DFT results

molybdenum vanadium carbide (MoV₃C₄) (Pmm2, #25) by r2SCAN → unit cell volume 93.46 Å³, number of atoms in the cell 8